Simulation summary

ScPt3 (111) [Pm-3m]/AlAsO4 (0001) [P3_121] junction by r²SCAN+rVV10 (remark: this method failed a lab check: work of separation) -> work of separation 1.32 J/m²
SrNbO3 (010) [Pnma]/Th (100) [Fm-3m] junction by r²SCAN+rVV10 -> work of separation 2.22 J/m², shortest distance across 2.45 Å, contact potential -1.59 eV
TaS2 (0001) [P6_3/mmc]/Nb4O5 (201) [P4_2/nmc] junction by r²SCAN+rVV10 -> work of separation 1.74 J/m², shortest distance across 2.45 Å, contact potential 2.52 eV
P-6m2 TaN(11-20) on Pca21 ZrO2(210) by r²SCAN+rVV10 (remark: this method failed a lab check: work of separation) -> work of separation 2.23 J/m²